Calculated properties

| formula | space group | functional | average distance from the Ga site to its 4 nearest neighbors [angstrom] |
|---|---|---|---|
| Ga3Al2N3P2 | Cm | r2SCAN | 2.131 |